DFT results

Formula; Space group; System; Functional; Binding energy for single-Ag insertion [eV]; Change in cell volume induced by one extra silver atom [Å^3]; Difference in total cell magnetic moment (with minus without one interstitial Ag atom) [Bohr magnetons]
Ba₆La₂Fe₄O₁₅; Cc, monoclinic; Agᵢ; r2SCAN+U; -3.02; 24.7; 1